When Ti₂Cu₂AuZn₂ (space group R3̄m) is calculated with r2SCAN, the mean Bader basin volume V_Bader of Ti is 11.0 Å^3, the mean Bader basin volume V_Bader of Cu is 14.6 Å^3, the mean Bader basin volume V_Bader of Au is 21.9 Å^3 and the mean Bader basin volume V_Bader of Zn is 13.4 Å^3.
When ThMgAsN (space group R3̄m) is calculated with r2SCAN, the mean Bader basin volume V_Bader of Th is 20.7 Å^3, the mean Bader basin volume V_Bader of Mg is 6.4 Å^3, the mean Bader basin volume V_Bader of As is 37.9 Å^3 and the mean Bader basin volume V_Bader of N is 16.3 Å^3.
We ran r²SCAN+rVV10 on BaSr3Pd (space group P-1) and found that its mean Bader basin volume V_Bader of Ba is 49.0 Å^3, its mean Bader basin volume V_Bader of Sr is 43.5 Å^3 and its mean Bader basin volume V_Bader of Pd is 58.4 Å^3.
We ran r2SCAN on YMgScS₄ (space group Imma) and found that its mean Bader basin volume V_Bader of Y is 14.1 Å^3, its mean Bader basin volume V_Bader of Mg is 6.7 Å^3, its mean Bader basin volume V_Bader of Sc is 10.2 Å^3 and its mean Bader basin volume V_Bader of S is 32.7 Å^3.
We ran r²SCAN+rVV10 on Rb₄Y₃NpS₈ (space group R3̄m) and found that its mean Bader basin volume V_Bader of Rb is 27.3 Å^3, its mean Bader basin volume V_Bader of Y is 14.7 Å^3, its mean Bader basin volume V_Bader of Np is 21.1 Å^3 and its mean Bader basin volume V_Bader of S is 33.0 Å^3.
We ran r2SCAN on Sr₇ZrN₆ (space group Pbcn) and found that its mean Bader basin volume V_Bader of Sr is 19.8 Å^3, its mean Bader basin volume V_Bader of Zr is 13.1 Å^3 and its mean Bader basin volume V_Bader of N is 22.2 Å^3.
We ran r2SCAN on Sr3AgIn3 (space group C2/m) and found that its mean Bader basin volume V_Bader of Sr is 22.9 Å^3, its mean Bader basin volume V_Bader of Ag is 30.5 Å^3 and its mean Bader basin volume V_Bader of In is 42.2 Å^3.
We ran r²SCAN+rVV10 on Mg₂CdZn₂Te₅ (space group I4̄m2) and found that its mean Bader basin volume V_Bader of Mg is 7.5 Å^3, its mean Bader basin volume V_Bader of Cd is 24.2 Å^3, its mean Bader basin volume V_Bader of Zn is 17.3 Å^3 and its mean Bader basin volume V_Bader of Te is 48.2 Å^3.
When Hf₃AuC (space group Pm3̄m) is calculated with r2SCAN, the mean Bader basin volume V_Bader of Hf is 14.2 Å^3, the mean Bader basin volume V_Bader of Au is 31.2 Å^3 and the mean Bader basin volume V_Bader of C is 13.5 Å^3.
We ran r²SCAN+U+rVV10 on CsLiFe2Br8 (space group C2/m) and found that its mean Bader basin volume V_Bader of Cs is 40.0 Å^3, its mean Bader basin volume V_Bader of Li is 3.9 Å^3, its mean Bader basin volume V_Bader of Fe is 12.4 Å^3 and its mean Bader basin volume V_Bader of Br is 39.3 Å^3.
When BaAg₂Ga (space group R3̄m) is calculated with r2SCAN, the mean Bader basin volume V_Bader of Ba is 30.9 Å^3, the mean Bader basin volume V_Bader of Ag is 25.6 Å^3 and the mean Bader basin volume V_Bader of Ga is 24.2 Å^3.
We ran r2SCAN on CoNi (space group R3̄m) and found that its mean Bader basin volume V_Bader of Co is 10.5 Å^3 and its mean Bader basin volume V_Bader of Ni is 10.7 Å^3.
When Li₄CoCl₆ (space group Cc) is calculated with r²SCAN+U, the mean Bader basin volume V_Bader of Li is 3.9 Å^3, the mean Bader basin volume V_Bader of Co is 12.6 Å^3 and the mean Bader basin volume V_Bader of Cl is 35.4 Å^3.
When Rh₂CuZn₈ (space group Immm) is calculated with r2SCAN, the mean Bader basin volume V_Bader of Rh is 17.8 Å^3, the mean Bader basin volume V_Bader of Cu is 13.8 Å^3 and the mean Bader basin volume V_Bader of Zn is 12.8 Å^3.
We ran r2SCAN on Dy₃ReO₇ (space group C222₁) and found that its mean Bader basin volume V_Bader of Dy is 13.4 Å^3, its mean Bader basin volume V_Bader of Re is 10.7 Å^3 and its mean Bader basin volume V_Bader of O is 13.3 Å^3.
We ran r2SCAN on Ba₃Ag₄In₂ (space group C2/m) and found that its mean Bader basin volume V_Bader of Ba is 29.8 Å^3, its mean Bader basin volume V_Bader of Ag is 31.4 Å^3 and its mean Bader basin volume V_Bader of In is 31.0 Å^3.